r²SCAN gives Hg₂SrO₂Cl₂ (space group P2₁/c) (600 K) a median mean free path of heat-carrying phonons of 11 nm, a median group velocity of heat-carrying phonons of 1.5 km/s and a thermal-conductivity-weighted median phonon lifetime of 6.8 ps.

r²SCAN gives ZnCu₂O₄ (space group I4₁/a) (600 K) a median mean free path of heat-carrying phonons of 23 nm, a median group velocity of heat-carrying phonons of 3.0 km/s and a thermal-conductivity-weighted median phonon lifetime of 5.6 ps.

r²SCAN gives PrB₂O₄Cl (space group P1̄) (300 K) a median mean free path of heat-carrying phonons of 5.6 nm, a median group velocity of heat-carrying phonons of 3.4 km/s and a thermal-conductivity-weighted median phonon lifetime of 2.1 ps.

r²SCAN gives LiVO₅Te (space group P2₁2₁2₁) (300 K) a median mean free path of heat-carrying phonons of 13 nm, a median group velocity of heat-carrying phonons of 2.3 km/s and a thermal-conductivity-weighted median phonon lifetime of 5.6 ps.

r²SCAN predicts that BaNdGaO4 (space group P212121) (at 600 K) has a median mean free path of heat-carrying phonons of 16 nm, a median group velocity of heat-carrying phonons of 2.5 km/s and a thermal-conductivity-weighted median phonon lifetime of 5.1 ps.

r2SCAN+U gives SnCoF₆ (space group R3̄) (600 K) a median mean free path of heat-carrying phonons of 7.2 nm, a median group velocity of heat-carrying phonons of 2.8 km/s and a thermal-conductivity-weighted median phonon lifetime of 2.6 ps.

r²SCAN predicts that Mo₃B₂ (space group P4/mbm) (600 K) has a median mean free path of heat-carrying phonons of 32 nm, a median group velocity of heat-carrying phonons of 2.6 km/s and a thermal-conductivity-weighted median phonon lifetime of 13 ps.

r2SCAN+rVV10 predicts that Sn₄TeS₃ (space group Pm) (300 K) has a median mean free path of heat-carrying phonons of 8.5 nm, a median group velocity of heat-carrying phonons of 1.4 km/s and a thermal-conductivity-weighted median phonon lifetime of 6.4 ps.

r²SCAN predicts that PdGeF₆ (space group R3̄) (300 K) has a median mean free path of heat-carrying phonons of 44 nm, a median group velocity of heat-carrying phonons of 3.1 km/s and a thermal-conductivity-weighted median phonon lifetime of 14 ps.

r2SCAN+rVV10 predicts that WVSe₂S₂ (space group P6̄m2) (600 K) has a median mean free path of heat-carrying phonons of 100 nm, a median group velocity of heat-carrying phonons of 2.7 km/s and a thermal-conductivity-weighted median phonon lifetime of 23 ps.

r2SCAN+rVV10 predicts that MnP2S6 (space group C2) (at 300 K) has a median mean free path of heat-carrying phonons of 71 nm, a median group velocity of heat-carrying phonons of 3.1 km/s and a thermal-conductivity-weighted median phonon lifetime of 20 ps.

r2SCAN+U predicts that V₃SrO₇ (space group Pnma) (600 K) has a median mean free path of heat-carrying phonons of 3.0 nm, a median group velocity of heat-carrying phonons of 2.4 km/s and a thermal-conductivity-weighted median phonon lifetime of 1.4 ps.

r²SCAN predicts that SnSrTeO₆ (space group P312) (300 K) has a median mean free path of heat-carrying phonons of 36 nm, a median group velocity of heat-carrying phonons of 2.7 km/s and a thermal-conductivity-weighted median phonon lifetime of 14 ps.

r²SCAN gives AgCsF₃ (space group I4/mcm) (300 K) a median mean free path of heat-carrying phonons of 5.5 nm, a median group velocity of heat-carrying phonons of 1.8 km/s and a thermal-conductivity-weighted median phonon lifetime of 3.2 ps.

r2SCAN+rVV10 gives wurtzite GaSb (600 K) a median mean free path of heat-carrying phonons of 100 nm, a median group velocity of heat-carrying phonons of 2.2 km/s and a thermal-conductivity-weighted median phonon lifetime of 55 ps.

r²SCAN predicts that BiMgIO6 (space group P312) (at 600 K) has a median mean free path of heat-carrying phonons of 9.4 nm, a median group velocity of heat-carrying phonons of 2.4 km/s and a thermal-conductivity-weighted median phonon lifetime of 3.8 ps.